Computed values

r²SCAN run on AlIrCrV [F-43m] finished: unscreened plasma frequency = 3.76 eV, rms Fermi velocity ⟨v_F²⟩^(1/2) = 3.76 ×10⁵ m/s, bulk resistivity × electron mean free path = 14.0 ×10⁻¹⁶ Ω m², current spin polarization = -100 %
r²SCAN+rVV10 run on GeS [P21/m] finished: single-crystal elastic constant C44 = 13.4 GPa, single-crystal elastic constant C55 = 16.1 GPa, single-crystal elastic constant C66 = 48.6 GPa, single-crystal elastic constant C15 = -1.8 GPa, single-crystal elastic constant C25 = 4.6 GPa, single-crystal elastic constant C35 = -8.0 GPa
HSE06 run on Ca4GeN4 [P21/c], (10-1) surface plane, top layer Ge, then N, from the bulk band edges finished: surface electron affinity (EA) = 2.03 eV
r²SCAN run on ScAsO4 [P2/c], (010) surface plane finished: surface ionization energy = 8.39 eV
HSE06+SOC run on CuSrAs [P63/mmc], free holes finished: max. power factor/τ (T = 300 K) = 4.1 ×10¹⁰ W/(m K² s), max. power factor/τ (T = 600 K) = 13 ×10¹⁰ W/(m K² s), max. power factor/τ (T = 900 K) = 25 ×10¹⁰ W/(m K² s)
HSE06+SOC run on Sr3Te4O11 [P-1], free holes finished: thermoelectric power at 900 K and a carrier density of 1e+18 cm⁻³ = 767 μV K⁻¹, thermoelectric power at 900 K and a carrier density of 1e+19 cm⁻³ = 568 μV K⁻¹, thermoelectric power at 900 K and a carrier density of 1e+20 cm⁻³ = 369 μV K⁻¹, thermoelectric power at 900 K and a carrier density of 1e+21 cm⁻³ = 163 μV K⁻¹
r²SCAN run on Co5Mn6Ge [Pmmm] finished: largest atomic magnetic moment = 3.32 μ_B, saturation magnetic polarisation Js = 1.54 T, absolute spin polarisation at the Fermi level = 95 %, E(lowest non-FM order) − E(FM) = -109 meV per magnetic atom
r²SCAN run on amorphous Ta77La23 oxide (remark: a learned potential made the glass) finished: low-frequency dielectric constant = 20.337
r²SCAN run on MgMnIr4Ga2 [P4/mmm] finished: shear modulus μ = 112 GPa, Young's modulus of elasticity = 287 GPa, Poisson ratio = 0.29, calculated density = 14.7 g cm⁻³, bulk modulus of elasticity = 223 GPa, universal elastic anisotropy (AU) = 0.29
r²SCAN+rVV10 with dielectric-dependent hybrid r²SCAN band edges run on CuGaS2(110) grown on CuCl(110) (remark: this method missed its lab check) finished: valence band discontinuity ΔEv (positive if higher in the film) = 0.40 eV, conduction band discontinuity ΔEc (positive if higher in the film) = -0.36 eV
r²SCAN's bands fitted to HSE06's (with spin-orbit coupling) run on SnInAsSe [R3m], temperature: 300, bands: hse06, carriers: electrons, doping: 19 finished: Eg of the adopted band structure in HSE06 with spin-orbit interaction = 0.51 eV
MACE-MPA-0+D3(BJ) (machine-learned potential) run on wurtz-stannite CdAg2SiS4, +1.2% (010) biaxial strain finished: average volume per atom = 22.2 A^3/atom
r²SCAN run on BaAg2SiSeS3 [P1] finished: effective mass of electrons at an angle of 3° to [101] = 0.21 m_e, effective mass of electrons at an angle of 4° to [011] = 0.28 m_e, effective mass of electrons at an angle of 6° to [110] = 0.44 m_e
r²SCAN run on Al3In4Sb7 [Imm2], Pb_In defect (site 2 of 2), site fraction 1/8 finished: lattice parameter along the a axis = 4.530 angstrom, lattice parameter b = 31.82 angstrom, c = 6.420 angstrom, mean distance between the dopant and its 4 nearest neighbours = 2.973 angstrom, change in average atomic volume = 1.510 %
r²SCAN run on Ga3PdLa2 [Fmmm] finished: Poisson ratio = 0.37, calculated density = 6.99 g cm⁻³, bulk modulus of elasticity = 64.4 GPa
GGA-PBEsol run on V2Ba3O8 [R-3m], [1-100] axis strained by +1.5%, remaining dimensions unchanged finished: lowest zone-centre optic mode frequency (negative when imaginary) = 24.53 cm⁻¹, average high-frequency dielectric constant = 3.996, static refractive index n(0) averaged over directions = 1.999
r²SCAN+rVV10 with HSE06 band edges run on Zn2TeSe [Cm], Te on Zn's site, site 2a at 0.24 0 0.75, in the growth that favours it most finished: formation energy at the VBM for charge state +2 = 1.35 eV, formation energy at the VBM for charge state +1 = 1.49 eV, formation energy at the VBM for charge state 0 = 2.21 eV, formation energy at the VBM for charge state -1 = 3.63 eV, formation energy at the VBM for charge state -2 = 5.31 eV
r²SCAN+rVV10 run on UPbNa2Te4 [P2/m] finished: net magnetization = 0.00 μB per atom
r²SCAN+U run on VMnP2O7 [C2] finished: effective density of states at the valence band edge at 300 K = 1.2e+21 per cm³, ΔE to next VB (same spin) = 0.00 eV, depth of the opposite-spin valence-band top below the VBM = 1.81 eV
r²SCAN run on ScInB2O6 [R-3], temperature: 300 K finished: lattice thermal conductivity (κl) along [100] = 15 W/mK, κ_lat (b axis) = 15 W/mK, κph ∥ c = 13 W/mK
r²SCAN run on Ba2PdInO6 [Fm-3m] finished: single-crystal elastic constant C11 = 262 GPa, single-crystal elastic constant C12 = 85.9 GPa, single-crystal elastic constant C44 = 70.9 GPa
r²SCAN+rVV10 run on VBr3F6 [P-1] finished: energy above the convex hull = 4 meV/atom, atomisation energy per atom = 3.38 eV atom⁻¹, calculated density = 3.58 g cm⁻³
rVV10 run on H2InI3Br2 [P1] finished: Voigt–Reuss–Hill shear modulus = 4.50 GPa, Hill Young's modulus EH = 11.58 GPa, highest Γ-point phonon frequency of the simulation cell = 1925 cm⁻¹, mixing energy relative to H2InI5 and H2InBr5 in the P1 structure = 8.259 meV/atom, VRH Poisson's ratio = 0.288
r²SCAN run on Pd7HfAs2 [I4/mmm] finished: L* value = 79, a* (CIELAB colour) = 2, color parameter b* = -1, colour coordinate C* (CIELAB) = 3